{"compound": "Ba2Mg3InGe4", "space_group": "P-4m2, no. 115", "method": "r²SCAN", "distance to the convex hull [meV/atom]": 34, "cohesive energy E_c [eV/atom]": 3.22, "DOS at the Fermi level [per eV per atom]": 0.15, "bare Sommerfeld coefficient [mJ/(mol K²)]": 3.5, "density [g/cm³]": 4.97}
{"compound": "MgLuNO", "space_group": "P4/mmm, no. 123", "method": "GGA-PBEsol", "third-law entropy at 298.15 K [J/(mol K)]": 87.04}
{"compound": "NiPd3O4", "space_group": "Fmmm", "method": "r²SCAN", "mean linear thermal expansivity at 300 K [ppm/°C]": 5.189, "mode-averaged Grüneisen parameter at T = 300 K": 1.043, "heat capacity C_p at 300 K [J/(mol K)]": 153.52, "third-law entropy at 298.15 K [J/(mol K)]": 154.24}
{"compound": "LiLa4NiO8", "space_group": "Cmmm", "method": "r2SCAN+U", "entropy of lattice vibrations at 50 K [J/(mol K)]": 25, "entropy of lattice vibrations at 100 K [J/(mol K)]": 91, "entropy of lattice vibrations at 200 K [J/(mol K)]": 224, "entropy of lattice vibrations at 298 K [J/(mol K)]": 329, "entropy of lattice vibrations at 600 K [J/(mol K)]": 549, "entropy of lattice vibrations at 1000 K [J/(mol K)]": 721}
{"compound": "BaAl2O(BO3)2", "space_group": "R32, no. 155", "method": "r²SCAN", "entropy of lattice vibrations at 50 K [J/(mol K)]": 23, "entropy of lattice vibrations at 100 K [J/(mol K)]": 66, "entropy of lattice vibrations at 200 K [J/(mol K)]": 145, "entropy of lattice vibrations at 298 K [J/(mol K)]": 212, "entropy of lattice vibrations at 600 K [J/(mol K)]": 367, "entropy of lattice vibrations at 1000 K [J/(mol K)]": 503}
{"compound": "Sc5Mg6Zr", "space_group": "Cmmm, no. 65", "method": "r²SCAN", "distance to the convex hull [meV/atom]": 27, "cohesive energy E_c [eV/atom]": 3.03, "DOS at the Fermi level [per eV per atom]": 0.88, "bare Sommerfeld coefficient [mJ/(mol K²)]": 25.0, "density [g/cm³]": 2.77}
{"compound": "Y2MgAg4Al3", "space_group": "P-4m2, no. 115", "method": "r²SCAN", "distance to the convex hull [meV/atom]": 98, "cohesive energy E_c [eV/atom]": 3.52, "DOS at the Fermi level [per eV per atom]": 0.61, "bare Sommerfeld coefficient [mJ/(mol K²)]": 14.5, "density [g/cm³]": 5.81}
{"compound": "Ca3AsBr3", "space_group": "Pm-3m", "method": "r2SCAN+rVV10", "entropy of lattice vibrations at 50 K [J/(mol K)]": 44.8, "entropy of lattice vibrations at 100 K [J/(mol K)]": 113.4, "entropy of lattice vibrations at 200 K [J/(mol K)]": 214.2, "entropy of lattice vibrations at 298 K [J/(mol K)]": 280.0, "entropy of lattice vibrations at 600 K [J/(mol K)]": 399.7, "entropy of lattice vibrations at 1000 K [J/(mol K)]": 487.9}
{"compound": "TaMoCo3Cu", "space_group": "R3m, no. 160", "method": "PBEsol+DMFT", "remark": "doubtful: the result may owe much to the strain of another method's geometry", "γ [mJ/(mol K²)]": 41.538}
{"compound": "W3VSe8", "space_group": "P-6m2, no. 187", "system": "(10-10) in-plane biaxial strain of +1.6%, no out-of-plane cell relaxation", "method": "PBEsol+DMFT", "γ [mJ/(mol K²)]": 15.74}
{"compound": "Mo3Au", "space_group": "Pm-3n, no. 223", "method": "PBEsol+DMFT", "γ [mJ/(mol K²)]": 7.708}
{"compound": "Y5Ga4", "space_group": "C2/m, no. 12", "method": "r²SCAN", "distance to the convex hull [meV/atom]": 29, "cohesive energy E_c [eV/atom]": 4.22, "DOS at the Fermi level [per eV per atom]": 0.48, "bare Sommerfeld coefficient [mJ/(mol K²)]": 10.17, "density [g/cm³]": 5.38}
{"compound": "Tl2PbNiO6", "space_group": "C2, no. 5", "method": "r2SCAN+U", "distance to the convex hull [meV/atom]": 60, "DOS at the Fermi level [per eV per atom]": 0.04, "bare Sommerfeld coefficient [mJ/(mol K²)]": 0.9, "density [g/cm³]": 9.93, "energy of formation including the spin-orbit interaction [eV/atom]": -0.908}
{"compound": "Sr2GaGe6", "space_group": "C2/m, no. 12", "method": "r²SCAN", "distance to the convex hull [meV/atom]": 62, "cohesive energy E_c [eV/atom]": 3.65, "DOS at the Fermi level [per eV per atom]": 0.19, "bare Sommerfeld coefficient [mJ/(mol K²)]": 4.05, "density [g/cm³]": 5.47}
{"compound": "TaVAl2", "space_group": "P4/mmm", "method": "r²SCAN", "cohesive energy E_c [eV/atom]": 5.24, "DOS at the Fermi level [per eV per atom]": 0.39, "bare Sommerfeld coefficient [mJ/(mol K²)]": 3.64, "density [g/cm³]": 7.69, "energy of formation including the spin-orbit interaction [eV/atom]": -0.284}
{"compound": "CdGa4As4Se", "space_group": "R3m, no. 160", "method": "r²SCAN", "entropy of lattice vibrations at 50 K [J/(mol K)]": 47, "entropy of lattice vibrations at 100 K [J/(mol K)]": 126, "entropy of lattice vibrations at 200 K [J/(mol K)]": 257, "entropy of lattice vibrations at 298 K [J/(mol K)]": 347, "entropy of lattice vibrations at 600 K [J/(mol K)]": 516, "entropy of lattice vibrations at 1000 K [J/(mol K)]": 642}
{"compound": "HfZn12", "space_group": "I4/mmm", "method": "r²SCAN", "distance to the convex hull [meV/atom]": 0.0, "cohesive energy E_c [eV/atom]": 1.95, "DOS at the Fermi level [per eV per atom]": 0.24, "bare Sommerfeld coefficient [mJ/(mol K²)]": 7.3, "density [g/cm³]": 8.50, "energy of formation including the spin-orbit interaction [eV/atom]": -0.105}
{"compound": "Mg2CdTe3", "space_group": "Cc, no. 9", "method": "r2SCAN+rVV10", "entropy of lattice vibrations at 50 K [J/(mol K)]": 48.6, "entropy of lattice vibrations at 100 K [J/(mol K)]": 106.8, "entropy of lattice vibrations at 200 K [J/(mol K)]": 190.8, "entropy of lattice vibrations at 298 K [J/(mol K)]": 246.6, "entropy of lattice vibrations at 600 K [J/(mol K)]": 348.0, "entropy of lattice vibrations at 1000 K [J/(mol K)]": 424.2}
{"compound": "Fr4Ag3Cl10", "space_group": "I4/mmm, no. 139", "method": "r2SCAN+rVV10", "distance to the convex hull [meV/atom]": 8, "DOS at the Fermi level [per eV per atom]": 0.28, "bare Sommerfeld coefficient [mJ/(mol K²)]": 11.2, "density [g/cm³]": 5.24, "energy of formation including the spin-orbit interaction [eV/atom]": -1.479}
{"compound": "Sn2AsSe4", "space_group": "Cc, no. 9", "method": "r2SCAN+rVV10", "distance to the convex hull [meV/atom]": 129, "cohesive energy E_c [eV/atom]": 3.22, "DOS at the Fermi level [per eV per atom]": 0.12, "bare Sommerfeld coefficient [mJ/(mol K²)]": 2.03, "density [g/cm³]": 5.48, "energy of formation including the spin-orbit interaction [eV/atom]": -0.245}
{"compound": "SrCuGe", "space_group": "Imm2, no. 44", "method": "r²SCAN", "distance to the convex hull [meV/atom]": 70, "cohesive energy E_c [eV/atom]": 3.60, "DOS at the Fermi level [per eV per atom]": 0.31, "bare Sommerfeld coefficient [mJ/(mol K²)]": 2.19, "density [g/cm³]": 5.69}
{"compound": "Sr2MgAu4Sn3", "space_group": "P-4m2, no. 115", "method": "r²SCAN", "distance to the convex hull [meV/atom]": 21, "cohesive energy E_c [eV/atom]": 3.52, "DOS at the Fermi level [per eV per atom]": 0.42, "bare Sommerfeld coefficient [mJ/(mol K²)]": 9.8, "density [g/cm³]": 9.06, "energy of formation including the spin-orbit interaction [eV/atom]": -0.649}
{"compound": "LaAu3(CN)6·3H2O", "space_group": "P63/mcm, no. 193", "method": "r2SCAN+rVV10", "isochoric molar heat capacity at 50 K [J/(mol K)]": 120, "isochoric molar heat capacity at 100 K [J/(mol K)]": 217, "isochoric molar heat capacity at 200 K [J/(mol K)]": 352, "isochoric molar heat capacity at 298 K [J/(mol K)]": 418, "isochoric molar heat capacity at 600 K [J/(mol K)]": 492, "isochoric molar heat capacity at 1000 K [J/(mol K)]": 538}
{"compound": "LBO (LiB3O5)", "space_group": "Pna21", "method": "r²SCAN", "entropy of lattice vibrations at 50 K [J/(mol K)]": 3.6, "entropy of lattice vibrations at 100 K [J/(mol K)]": 18.0, "entropy of lattice vibrations at 200 K [J/(mol K)]": 55.8, "entropy of lattice vibrations at 298 K [J/(mol K)]": 94.5, "entropy of lattice vibrations at 600 K [J/(mol K)]": 198.0, "entropy of lattice vibrations at 1000 K [J/(mol K)]": 296.1, "experiment": "standard entropy = 96.2 J/(mol K) (orthorhombic, 298 K)"}
{"compound": "MgSn3", "space_group": "P63/mmc, no. 194", "method": "r²SCAN", "distance to the convex hull [meV/atom]": 199, "cohesive energy E_c [eV/atom]": 2.77, "DOS at the Fermi level [per eV per atom]": 0.48, "bare Sommerfeld coefficient [mJ/(mol K²)]": 4.52, "density [g/cm³]": 6.19, "energy of formation including the spin-orbit interaction [eV/atom]": 0.106}
{"compound": "MgAgBi", "space_group": "R3m, no. 160", "method": "r2SCAN+rVV10", "distance to the convex hull [meV/atom]": 91, "cohesive energy E_c [eV/atom]": 2.59, "DOS at the Fermi level [per eV per atom]": 0.22, "bare Sommerfeld coefficient [mJ/(mol K²)]": 1.53, "density [g/cm³]": 7.76, "energy of formation including the spin-orbit interaction [eV/atom]": -0.069}
{"compound": "CoNi", "space_group": "P-3m1, no. 164", "method": "PBEsol+DMFT", "γ [mJ/(mol K²)]": 29.14}
{"compound": "Sr2Au3Sn4Bi", "space_group": "P-4m2, no. 115", "method": "r²SCAN", "distance to the convex hull [meV/atom]": 99, "cohesive energy E_c [eV/atom]": 3.37, "DOS at the Fermi level [per eV per atom]": 0.35, "bare Sommerfeld coefficient [mJ/(mol K²)]": 8.4, "density [g/cm³]": 8.86, "energy of formation including the spin-orbit interaction [eV/atom]": -0.448}
{"compound": "MgGeAs2 (magnesium germanium arsenide)", "space_group": "I-42d, no. 122", "method": "r²SCAN", "mean atomic volume V_at (T = 300 K) [Å^3/atom]": 24.82, "theoretical density at a temperature of 300 K [g/cm³]": 4.13, "static bulk modulus B_0 [GPa]": 59, "bulk modulus K at T = 0 K [GPa]": 58, "bulk modulus K at T = 300 K [GPa]": 58, "heat capacity C_p at 300 K [J/(mol K)]": 92.4}
{"compound": "GdPdZn", "space_group": "P-62m, no. 189", "method": "r²SCAN", "distance to the convex hull [meV/atom]": 10, "cohesive energy E_c [eV/atom]": 3.91, "DOS at the Fermi level [per eV per atom]": 0.64, "bare Sommerfeld coefficient [mJ/(mol K²)]": 4.53, "density [g/cm³]": 9.17}
{"compound": "CaNiIrSi2", "space_group": "I-4m2, no. 119", "method": "r²SCAN", "distance to the convex hull [meV/atom]": 21, "cohesive energy E_c [eV/atom]": 5.46, "DOS at the Fermi level [per eV per atom]": 0.41, "bare Sommerfeld coefficient [mJ/(mol K²)]": 4.85, "density [g/cm³]": 7.23, "energy of formation including the spin-orbit interaction [eV/atom]": -0.809}
{"compound": "Fe2AgGa3", "space_group": "P4/mmm, no. 123", "method": "PBEsol+DMFT", "γ [mJ/(mol K²)]": 21.870}